Computed values

crystal  space group  case  measured  theory  remark  result
radium strontium iridium oxide Ra2SrIrO6  Fm-3m  -  -  r²SCAN  -  formation energy per atom -2.27 eV per atom
FeS2I  C2/m  +1.5% biaxial strain in the (001) plane  -  HSE06  -  calculated E_g 0.00 eV
sodium copper lanthanum arsenide NaCu2LaAs2  P-3m1  -  -  PET-OMAD-S (machine-learned potential)  -  elastic stiffness coefficient c44 25.97 GPa; Poisson's ratio ν_H in the Hill approximation 0.215; polycrystalline longitudinal elastic wave velocity v_l 3.935 km/s; shear sound speed (polycrystalline) 2.372 km/s; elastic Debye temperature θ_D 287.2 K
Ga  Cmce  -  -  r²SCAN  -  resistivity–mean free path product along the worst axis 61.4 ×10⁻¹⁶ Ω m²
ZnIn2GeN4  I-42m  temperature: 300 K  -  r²SCAN  -  lattice thermal conductivity κ_L of an individual 100 nm crystallite along the a axis 15 W/m·K; κ_L along b in a single 100 nm grain 15 W/m·K; κ_L along c in a single 100 nm grain 12 W/m·K
Au6Ag5Cu intermetallic  Immm  (001) face, 6.1 Å thin film  -  LDA  doubtful: it includes the strain energy of another functional's geometry  E_surf 1.58 J m⁻²
yttrium rhodium gallium germanide Y2Rh4GaGe3  P-4m2  -  -  r²SCAN  -  unscreened intraband plasma energy 4.11 eV; minimum Drude plasma frequency over polarization directions 2.91 eV; lowest plasmon excitation energy 17.51 eV; localized surface plasmon resonance quality factor −ε_1/ε_2 at 633 nm 0.09; solar absorptance α_s (opaque) 41 %; visible light transmittance of a 10 nm film 30 %
Sc2Mg2Zn intermetallic  I4/mmm  -  -  r²SCAN  -  orbital-resolved DOS at E_F for Sc 3d (eV⁻¹ per Sc atom) 1.22; orbital-resolved DOS at E_F for Zn 3d (eV⁻¹ per Zn atom) 0.018
HfZr2Ni2Pt2As4  Pm  -  -  HSE06  -  calculated E_g (with SOC) 0.00 eV
ordered NiGe0.5Si0.5  Pmn2_1  -  -  r²SCAN  -  modulus of elasticity in shear 77.0 GPa; E-modulus 200 GPa; Poisson ratio 0.30; theoretical density 7.19 g/cm³; B 164 GPa; elastic anisotropy (universal index) 2.0
P-4m2 Si3Ge(112) [diamond structure (110)]/I-42d CuAlSe2(110) heterojunction  -  -  -  r²SCAN+rVV10  not checked against measurements  valence band lineup (Si3Ge measured from CuAlSe2) 0.48 eV; conduction band lineup (Si3Ge measured from CuAlSe2) -0.58 eV
Mn(VO)2(PO4)2·4H2O  I4/m  -  -  r²SCAN+U  -  mean atoms-in-molecules (AIM) charge on Mn 1.66 e; mean atoms-in-molecules (AIM) charge on V 2.17 e; mean atoms-in-molecules (AIM) charge on H 0.64 e; mean atoms-in-molecules (AIM) charge on P 3.89 e; mean atoms-in-molecules (AIM) charge on O -1.35 e
Zr3Ni  Cmcm  -  -  r²SCAN  -  g(E_F) 1.11 per eV per atom
La2PtAg intermetallic  P4/mmm  -  -  r²SCAN  -  C_abs/V of a small sphere in water (400–700 nm) 22 μm²/μm³; C_abs/V of a small sphere in water (700–1350 nm) 10 μm²/μm³
HgFePuO6  P-31c  -  -  r²SCAN+U  -  μ_Fe 3.93 μB; μ_Pu 1.28 μB; μ_O 0.04 μB
bismuth niobium oxide Bi2Nb8O7  I4/mmm  -  -  r²SCAN  -  total magnetic moment per atom 0.00 Bohr magnetons per atom
Sc3Ni2Zn3 intermetallic  P-62m  -  -  r²SCAN  -  ε″ (interband, 3 eV) 12; ε″ (interband, 5 eV) 5.7
CuHgZnAlS4  I-4  -  -  r²SCAN+rVV10  -  total magnetic moment per atom 0.00 Bohr magnetons per atom
BTe  R-3m  -  -  HSE06  -  calculated minimum direct band gap 3.29 eV; calculated E_g (with SOC) 1.91 eV; calculated E_g^dir (with SOC) 3.11 eV
C3H7CdCl2NO2  Pna21  -  -  r²SCAN with spin–orbit coupling  -  bandgap (r2SCAN, SOC included) 4.97 eV
CaIr2Ga5  Immm  -  -  r²SCAN  -  ε″ (interband, 3 eV) 11; ε″ (interband, 5 eV) 8.9
a-LaSiO (atomic ratio La:Si:O = 18.2:18.2:63.6)  -  Gd_{La}, average over sites, Fermi level at the valence band maximum, relative to hcp Gd and double-hcp La metals  -  r²SCAN  the same calculation in HSE06 failed its lab check; a learned potential made the glass  formation energy of the defect with charge +1 0.00 eV; formation energy of the defect with charge 0 0.27 eV; formation energy of the defect with charge -1 4.59 eV
yttrium zinc sulfide Y2ZnS4  Pnma  Va_{S}, 8d (0.17, 0.52, 0.25), at the defect's most favourable chemical potentials  -  r²SCAN with HSE06 band edges  further charges may be stable  formation energy (E_F = E_g/2) 1.49 eV
calcium tungsten oxide CaWO4  I4_1/a  -  electronic permittivity 3.4 (in the basal plane), refractive index 1.92 (tetragonal, anisotropic), size of the birefringence 0.016 (scheelite, single crystal, at 589 nm)  LDA  -  orientationally averaged electronic relative permittivity ε_r,∞ 4.085; n_avg (long-wavelength limit, mean over directions) 2.021; birefringence n_∥ − n_⊥ relative to the optic axis 0.024